Q: What does MS0 give for Cs3HF2 [P-3m1, #164]?
A: The volume of the conventional unit cell is 174.6 Å³, the number of formula units Z is 1 and the volume per atom is 29.10 Å³.

Task: estimate the HSE12s result for Sc2PtAg [P4/mmm, #123].
Answer: unit cell volume (Z = 1) 76.33 Å³

Q: What does PET-MAD-S 1.6 (machine-learned potential) give for Ag3In3GaSb [Pm, #6]?
A: The volume of the conventional unit cell is 182.0 Å³ and the number of atoms in the cell is 8.

Task: estimate the r2SCAN+rVV10 result for CaPtZn [Imma, #74].
Answer: unit cell volume 219.0 Å³, number of formula units Z 4 and volume per atom 18.25 Å³

Task: estimate the MS2 result for RuIr2 [Amm2, #38].
Answer: cell volume V 165.6 Å³, number of atoms in the cell 12 and volume per atom 13.80 Å³

Q: What does r2SCAN+rVV10 give for La3N2Cl3 [Cmcm, #63]?
A: The volume of the conventional unit cell is 713.0 Å³ and the number of atoms in the cell is 32.

Q: What does r2SCAN give for TaCoSi [P21/m, #11]?
A: The cell volume V is 235.4 Å³ and the number of atoms in the cell is 18.

Task: estimate the rev-vdW-DF2 result for Nb2AlC MAX phase [P63/mmc].
Answer: volume of the unit cell (Z = 2) 116.2 Å³

Q: What does r2SCAN give for Ba6Ag2O [P21/c, #14]?
A: The cell volume V is 727.0 Å³ and the number of atoms in the cell is 18.

Q: What does MACE-MPA-0 (machine-learned potential) give for In4Al3P4As3 [R3m, #160]?
A: The cell volume V (hexagonal axes, 42 atoms) is 1054 Å³.

Q: What does r2SCAN give for CoInSi [P21/m]?
A: The cell volume (6 atoms) is 92.17 Å³ and the volume per atom is 15.36 Å³.

Task: estimate the r2SCAN+rVV10 result for GaSe [P-3m1, #164].
Answer: cell volume V 98.36 Å³, number of formula units Z 2 and volume per atom 24.59 Å³

Task: estimate the PET-OMat-S+D3(BJ) (machine-learned potential) result for C2F6O3 [P-1].
Answer: unit cell volume (22 atoms) 288.9 Å³ and volume per atom 13.13 Å³

Q: What does r2SCAN give for Hg2SnSiAs4 [I-42m, #121]?
A: The unit cell volume is 421.0 Å³ and the number of atoms in the cell is 16.

Task: estimate the r2SCAN result for Nd5Mg2 [C2/c, #15].
Answer: unit cell volume (Z = 4) 897.1 Å³ and volume per atom 32.04 Å³

Q: What does PBEsol give for ordered In0.5Al0.5N [P3m1, #156]?
A: The unit cell volume (4 atoms) is 52.16 Å³ and the volume per atom is 13.04 Å³.

Task: estimate the r2SCAN result for ScAu2Zn [P4/mmm, #123].
Answer: conventional cell volume (4 atoms) 69.90 Å³

Task: estimate the TPSS result for CaIn2PbBr6 [R3, #146].
Answer: cell volume (hexagonal axes, Z = 3) 1135 Å³

Q: What does r2SCAN give for BaSrGeS4 [P21/m, #11]?
A: The volume of the unit cell is 375.3 Å³ and the number of atoms in the cell is 14.

Q: What does MACE-MPA-0 (machine-learned potential) give for CoTi2S4 [C2/m]?
A: The conventional cell volume is 222.8 Å³, the number of atoms in the cell is 14 and the volume per atom is 15.91 Å³.

Q: What does r2SCAN+rVV10 give for Nb4Ru5Pt [C2/m, #12]?
A: The unit cell volume is 307.9 Å³, the number of formula units Z is 2 and the volume per atom is 15.39 Å³.

Q: What does r2SCAN give for Zn2WO4 [Imm2, #44]?
A: The unit-cell volume (28 atoms) is 309.7 Å³.

Task: estimate the GFN1-xTB (tight binding) result for ordered In0.25Ga0.75N [Amm2, #38].
Answer: cell volume V (16 atoms) 221.7 Å³ and volume per atom 13.85 Å³

Q: What does PBE give for Mn2AlSb [P21]?
A: The volume of the conventional unit cell is 121.9 Å³ and the number of formula units Z is 2.

Q: What does HSE06 give for RbHgF4 [Cmmm, #65]?
A: The volume of the conventional unit cell is 226.7 Å³ and the number of atoms in the cell is 12.

Task: estimate the HSE06 result for TlScS2 [P-3m1, #164].
Answer: cell volume V (4 atoms) 94.40 Å³ and volume per atom 23.60 Å³

Task: estimate the PET-OMat-S (machine-learned potential) result for Hf2TaNbSiGe [C2/c, #15].
Answer: unit cell volume (24 atoms) 437.0 Å³ and volume per atom 18.21 Å³

Q: What does r2SCAN+U give for Ni2TiO4 [Fd-3m, #227]?
A: The unit cell volume (Z = 8) is 582.4 Å³.

Task: estimate the optB88-vdW result for NbAgNi4 [F-43m, #216].
Answer: unit cell volume 307.9 Å³ and number of atoms in the cell 24

Task: estimate the SevenNet-l3i5 (machine-learned potential) result for Sr2HfNbO6 [P4/mmm, #123].
Answer: cell volume 139.9 Å³ and number of atoms in the cell 10

Task: estimate the MS1 result for YScPdCu [F-43m, #216].
Answer: unit cell volume (Z = 4) 311.0 Å³ and volume per atom 19.44 Å³

Task: estimate the PBEsol result for Pb4GeSn3 [P2].
Answer: conventional cell volume 288.2 Å³ and number of formula units Z 1